r²SCAN with spin–orbit coupling predicts that C6H12N2O8S3Zn (P21) has an Eg (r2SCAN+SOC) of 3.29 eV.
r²SCAN with spin–orbit coupling predicts that Ba4Ga6O12S (I-43m) has an Eg (r2SCAN+SOC) of 2.76 eV.
r²SCAN with spin–orbit coupling gives RbLiBrCl (Cmcm) an Eg (r2SCAN+SOC) of 5.39 eV.
r²SCAN with spin–orbit coupling predicts that Na4CoRh3O8 (R-3m) has an Eg (r2SCAN+SOC) of 1.49 eV.